Calculations on a MgGeAs2(110) (I-42d)/AgAlSe2(110) (I-42d) stack with r²SCAN+rVV10 yield a work of interfacial separation of 1.30 J/m^2, a shortest interfacial contact distance of 2.41 Å and a dipole potential step across the interface of -0.229 eV.

Calculations on an Ag3Sn(001) (Pmmn)/TeO3(10-11) (R-3c) stack with r²SCAN+rVV10 (remark: this method failed a lab check: work of separation) yield a work of interfacial separation of 2.21 J/m^2.

Calculations on a CaO(100) (Fm-3m)/ScTaO4(11-1) (P2/c) stack with r²SCAN+rVV10 yield a work of interfacial separation of 1.12 J/m^2, a shortest interfacial contact distance of 1.97 Å and a dipole potential step across the interface of -2.42 eV.

With r²SCAN+rVV10, we obtain for a Ru(10-11) (P6_3/mmc)/Hf3Si2(100) (P4/mbm) stack a work of interfacial separation of 4.66 J/m^2, a shortest interfacial contact distance of 2.38 Å and a work function of Ru minus that of Hf3Si2 of 1.63 eV.